Simulation summary

CaCoSi2 (Cmcm, orthorhombic) / r2SCAN / magnetic moment: 0.00 μB per formula unit